We ran HSE12 on VWRhPt (Pmmm) and found that its computed band gap is 0.00 eV. When AgAsS2 (Cc) is calculated with DD-r²SCANH with spin-orbit coupling, the computed band gap is 0.96 eV. Measurements on AgAsS2 (phase not stated) find a band gap of 2.08 eV (295 K, indirect, polarization perpendicular to crystal axis, indirect absorption edge). We ran r²SCAN+U+rVV10 on Cu2AuCl6 (C2/c) and found that its computed band gap is 0.00 eV. When CsKBr2 (R-3m) (at 3 GPa) is calculated with r²SCAN, the computed band gap is 5.29 eV. We ran r²SCAN on MnFeAu2 (I4/mmm) and found that its computed band gap is 0.00 eV. When CaZn(AsO4)F (C2/c) is calculated with HSE, the computed band gap is 5.33 eV. We ran HSE on Ag3GeCl2F6 (C2/m) and found that its computed band gap is 0.00 eV. We ran HSE on BaNi2S3 (Cmcm) and found that its computed band gap is 1.43 eV. We ran HSE on BaMoSe3 (P6_3/mmc) (pressure: 2 GPa) and found that its computed band gap is 0.00 eV. When Ti2WZn (Fm-3m) is calculated with rev-vdW-DF2, the computed band gap is 0.00 eV. When MnRhBi (F-43m) is calculated with r²SCAN+rVV10, the computed band gap is 0.00 eV. When CsK3ZnSb2 (P6_3/mmc) is calculated with HSE, the computed band gap is 1.68 eV. We ran r²SCAN+U on CsMoF5 (C2/c) and found that its computed band gap is 2.44 eV. When LiAl(NH2)4 (P21/c) is calculated with HSE, the computed band gap is 5.01 eV. When Fr2PtH2 (I4/mmm) is calculated with r²SCAN+rVV10, the computed band gap is 1.57 eV. We ran HSE on Be4HgTe5 (I-4m2) and found that its computed band gap is 1.94 eV. We ran HSE on a random substitutional alloy of (ZnxMg1−x)2PN3 (x = 0.375) (Cmc2_1) and found that its computed band gap is 4.66 eV. When Rb4KNp3O12 (Im-3m) is calculated with HSE, the computed band gap is 2.86 eV. When BeGaSiP3 (P1) is calculated with r²SCAN+rVV10, the computed band gap is 1.33 eV. We ran r²SCAN on YMg4Au2 (P4_2/mnm) and found that its computed band gap is 0.00 eV. We ran GGA-PBEsol on Ta5TiSi8 (Amm2) and found that its computed band gap is 0.00 eV. When Fe2BP (P2_1) is calculated with HSE, the computed band gap is 0.00 eV. When MgHfZrIn (Pmma) (1 + 1 superlattice) is calculated with HISS, the computed band gap is 0.00 eV. When NH6AsO4 (I-42d) is calculated with vdW-DF2, the computed band gap is 3.65 eV.